According to PBEsol, ordered Mg<sub>0.5</sub>Zn<sub>0.5</sub>O (R-3m, rhombohedral) (+0.8% uniaxial strain along [1-100]) (remark: without LO-TO splitting) has a highest optical phonon frequency at Γ of 532 cm-1. According to PBEsol, IrCu (P-6m2, hexagonal) (remark: without LO-TO splitting) has a highest optical phonon frequency at Γ of 249 cm-1. According to PBEsol, WMgBa<sub>2</sub>S<sub>6</sub> (Fm-3m, cubic) (remark: without LO-TO splitting) has a highest optical phonon frequency at Γ of 451 cm-1. According to PET-OMAD-S (machine-learned potential), ordered AlP<sub>0.75</sub>As<sub>0.25</sub> (P-4m2, tetragonal) (remark: without LO-TO splitting) has a highest optical phonon frequency at Γ of 453 cm-1. At the r²SCAN level, β-Zn<sub>2</sub>BaP<sub>2</sub> (remark: without LO-TO splitting) shows a highest optical phonon frequency at Γ of 307 cm-1. According to r2SCAN+rVV10, Zn<sub>2</sub>Rb<sub>2</sub>TeS<sub>4</sub> (C2/m, monoclinic) (remark: without LO-TO splitting) has a highest optical phonon frequency at Γ of 325 cm-1. According to MACE-MPA-0 (machine-learned potential), RhPtAl2 (P4/mmm) (remark: without LO-TO splitting) has a highest optical phonon frequency at Γ of 338 cm-1. At the r²SCAN level, ordered MoAs<sub>0.5</sub>P<sub>0.5</sub> (P-6m2, hexagonal) (remark: without LO-TO splitting) shows a highest optical phonon frequency at Γ of 416 cm-1. According to r²SCAN, LuSbO<sub>4</sub> (C2/c, monoclinic) (remark: without LO-TO splitting) has a highest optical phonon frequency at Γ of 748 cm-1. According to HSE06, Na6(CN2)2ClF (P-3m1) (remark: without LO-TO splitting) has a highest optical phonon frequency at Γ of 2073 cm-1. At the PET-OMAD-S (machine-learned potential) level, TiHf<sub>2</sub>N<sub>3</sub> (I4/mmm, tetragonal) (remark: without LO-TO splitting) shows a highest optical phonon frequency at Γ of 636 cm-1. According to r²SCAN, Bi<sub>2</sub>LaKO<sub>6</sub> (R3, rhombohedral) (remark: without LO-TO splitting) has a highest optical phonon frequency at Γ of 532 cm-1.